Calculated properties

| formula | symmetry | theory | result |
|---|---|---|---|
| tetragonal MnFeAgAl3 | I4/mmm, tetragonal | PBEsol+DMFT | Sommerfeld coefficient 82.02 mJ/(mol K²) |
| WCoB | Pnma | r2SCAN, quasi-harmonic to first order, at constant pressure, with the electrons' part, if any | r2SCAN-calculated heat capacity Cp at 300 K 61.2 J/(mol K) |